First-principles data

- Sr2AgAl (Fm-3m, cubic), keeping the Sr2AgZn lattice: HSE06 density of states within about 0.2 eV of the Fermi level 0.657 states/eV per atom, mean Fermi velocity 5.338 10⁵ m/s
- Ga4N3P (R3m, rhombohedral), under an applied pressure of 4 GPa: r2SCAN density of states within about 0.2 eV of the Fermi level 0.048 states/eV per atom
- CoPtGeSi3 (R3m, rhombohedral): r2SCAN density of states within about 0.2 eV of the Fermi level 0.197 states/eV per atom, shear modulus (Hill average) 45.61 GPa, Young's modulus (Hill average) 125.1 GPa, elastic constant C11 234.1 GPa, elastic constant C12 106.8 GPa, elastic constant C13 145.2 GPa
- Cr2Au3Cu (P4/mmm, tetragonal): PBEsol (remark: not the ground state) density of states within about 0.2 eV of the Fermi level 0.793 states/eV per atom, spin polarisation near the Fermi level 50.14 %, largest spin moment on one atom 3.311 μB
- TaVGe (Imma, orthorhombic), -2.4% uniaxial strain parallel to [100]: r²SCAN+SOC density of states within about 0.2 eV of the Fermi level 0.657 states/eV per atom, energy relative to the unstrained cell 6.854 meV/atom, uniaxial stress, positive in tension -6.028 GPa
- Fe5WSi4(110) slab (P4/mmm, tetragonal), thickness t = 7.7 Å: HSEsol density of states within about 0.2 eV of the Fermi level 0.305 states/eV per atom
- NbSeTe (R3m, rhombohedral): rVV10 density of states within about 0.2 eV of the Fermi level 1.050 states/eV per atom, mean Fermi velocity 1.991 10⁵ m/s, shear modulus (Hill average) 22.74 GPa, Young's modulus (Hill average) 57.76 GPa, elastic constant C11 114.3 GPa, elastic constant C12 37.37 GPa
- MgLa3N (Pmmm, orthorhombic), -3% isotropic strain within the (010) plane: r2SCAN density of states within about 0.2 eV of the Fermi level 0.947 states/eV per atom, energy relative to the unstrained cell 11.62 meV/atom, mean in-plane stress, positive in tension -2.191 GPa
- Zr2Co2Sn (P4/mbm), +3% uniaxial strain along [001]: PBEsol density of states within about 0.2 eV of the Fermi level 0.926 states/eV per atom, energy relative to the unstrained cell 5.194 meV/atom, uniaxial stress, positive in tension 3.165 GPa
- Pb2Ge3 (C2/m, monoclinic), keeping the Sn2Ge3 lattice: HSE06 density of states within about 0.2 eV of the Fermi level 0.065 states/eV per atom
- HfNbC2 (R-3m, rhombohedral): MGGAC density of states within about 0.2 eV of the Fermi level 0.300 states/eV per atom, mean Fermi velocity 6.803 10⁵ m/s
- SrCu2GeSb2 (P-3m1, trigonal), +1% isotropic strain within the (0001) plane: TM density of states within about 0.2 eV of the Fermi level 0.136 states/eV per atom
- TiIrCo4 (F-43m, cubic): rev-vdW-DF2 density of states within about 0.2 eV of the Fermi level 1.290 states/eV per atom, spin polarisation near the Fermi level -61.40 %, largest spin moment on one atom 1.474 μB
- YPd4Cu2Si (R-3m, rhombohedral), -1.5% isotropic strain within the (0001) plane: PBEsol density of states within about 0.2 eV of the Fermi level 0.461 states/eV per atom, energy relative to the unstrained cell 4.986 meV/atom, mean in-plane stress, positive in tension -3.642 GPa
- Nb2SSeTe2 (P3m1): BEEF-vdW density of states within about 0.2 eV of the Fermi level 1.068 states/eV per atom
- CsZn2 (Imma, orthorhombic): PBEsol density of states within about 0.2 eV of the Fermi level 0.569 states/eV per atom
- RuCu3 (Cmmm, orthorhombic): BEEF-vdW density of states within about 0.2 eV of the Fermi level 0.399 states/eV per atom
- In3GaAs3P (P4/mmm, tetragonal), +2.4% (001) biaxial strain, out-of-plane dimension fixed: HSE06 density of states within about 0.2 eV of the Fermi level 0.453 states/eV per atom
- rhombohedral LaNiO3, +3% isotropic strain within the (0001) plane: r²SCAN+SOC density of states within about 0.2 eV of the Fermi level 0.337 states/eV per atom, energy relative to the unstrained cell 19.38 meV/atom, mean in-plane stress, positive in tension 9.041 GPa
- SrNi2Si2N (I4/mmm, tetragonal), +1% uniaxial strain parallel to [100]: r2SCAN density of states within about 0.2 eV of the Fermi level 0.328 states/eV per atom, energy relative to the unstrained cell 0.541 meV/atom, uniaxial stress, positive in tension 1.277 GPa
- TiW8(110) slab (I4/mmm, tetragonal), thickness t = 13.4 Å: r2SCAN density of states within about 0.2 eV of the Fermi level 0.440 states/eV per atom
- NiAs-type SnCu: GAM density of states within about 0.2 eV of the Fermi level 0.353 states/eV per atom, mean Fermi velocity 11.51 10⁵ m/s
- VSiC2 (Pmn2_1, orthorhombic), keeping the WSiC2 lattice: LDA density of states within about 0.2 eV of the Fermi level 0.772 states/eV per atom, largest spin moment on one atom 0.000 μB
- PtNiGeSi (Pmm2, orthorhombic): WC density of states within about 0.2 eV of the Fermi level 0.250 states/eV per atom, mean Fermi velocity 6.020 10⁵ m/s